formula; space group; method; remark; threshold energy for direct absorption of 1 per micrometer [eV]; theoretical optical absorption onset relative to E_g [eV]; threshold energy for direct absorption of 10 per micrometer [eV]; linear absorption coefficient (direct transitions, 589 nm) [per μm]; ideal solar conversion efficiency of a 0.5 micron thick PV cell without phonon-assisted absorption [%]
monoclinic CsKTl2Cl4; P2/m; r2SCAN+rVV10 shifted to the HSE06 gap; -; 4.65; 0.52; 5.25; 0.00; 0.0
KBi(CO3)2; C2/c; r2SCAN shifted to the HSE06 gap + SOC; -; 4.82; 0.08; 4.89; 0.00; 0.0
Rb2PbCl4; Pbam; r2SCAN shifted to the HSE06 gap + SOC; -; 4.10; 0.40; 4.38; 0.00; 0.0
NaYbP2O7; P21/c; r2SCAN shifted to the HSE06 gap; -; 5.05; 0.04; 11.34; 0.00; 0.0
rhombohedral RbTl2AlF6; R-3m; r2SCAN shifted to the HSE06 gap; -; 5.80; 0.00; 5.94; 0.00; 0.0
monoclinic Ca2MnTiO6; P21/c; r2SCAN+U shifted to the HSE06 gap; -; 3.23; 0.08; 3.46; 0.00; 2.6
Rb2KTmF6; C2/m; r2SCAN shifted to the HSE06 gap; 4f levels left out; 8.67; 0.16; 9.54; 0.00; 0.0
monoclinic CsNaAgH3; P21/m; r2SCAN shifted to the HSE06 gap; -; 3.07; 0.13; 3.40; 0.00; 3.5
rhombohedral Cs2Pb(CO3)2; R-3m; r2SCAN shifted to the HSE06 gap; -; 5.55; 0.34; 5.79; 0.00; 0.0
triclinic Ag3In(IO3)6; P-1; r2SCAN shifted to the HSE06 gap; -; 3.91; 0.21; 4.41; 0.00; 0.2
trigonal RbYMgBr6; P-31c; r2SCAN+rVV10 shifted to the HSE06 gap; -; 5.62; 0.06; 5.73; 0.00; 0.0
triclinic C2H6N10; P-1; r2SCAN+rVV10 shifted to the HSE06 gap; -; 5.75; 0.05; 6.04; 0.00; 0.0